DFT results

Formula; Symmetry; Functional; Remark; Result
Fe13Si3; Pm-3m; r2SCAN meta-GGA; -; total magnetic moment 31.18 μB per formula unit
GaCl3; C2/m; optB86b-vdW; -; total magnetic moment 0.00 μB per formula unit
Na2Ba6Si4O15; P21/c; r2SCAN meta-GGA; -; net moment 0.00 μB/formula unit
SiOTe; P21/c; r2SCAN+rVV10; -; magnetic moment per formula unit 0.00 μB
Mn2HF3; Cmcm; r2SCAN+U; -; magnetic moment per formula unit 0.00 μB
LaMnCuGe2; Cccm; r2SCAN meta-GGA; -; net magnetic moment 0.00 μB per formula unit
Li6V2CrF18; C2/m; PBE+U; another spin order may be lower; total spin moment 4.00 μB/formula unit
ScWC2; I41/amd; GGA-PBE; -; magnetic moment 0.00 μB per formula unit
MnMgCl2Br2; C2/m; r2SCAN0; another spin order may be lower; magnetic moment 5.00 μB per formula unit
rutile VO2; P42/mnm; PBE+U; -; magnetic moment 1.00 μB/formula unit
Zr4CoSb; P4/mcc; GGA-PBE; -; magnetic moment 0.00 μB/formula unit
Bi4CdSe7; P-3m1; r2SCAN+rVV10; -; total spin moment 0.00 μB per formula unit
La2Co4SiGeN2; Amm2; HSE06 hybrid DFT; another spin order may be lower; total magnetic moment per formula unit 7.79 μ_B
KReF6; R-3m; MS-PBEl; -; total spin moment 2.0 μB per formula unit
InGaS2; C2/c; r2SCAN+rVV10; -; total magnetic moment per formula unit 0.00 μB
CsMgAs; P4/nmm; r2SCAN meta-GGA; -; net moment per formula unit 0.00 μB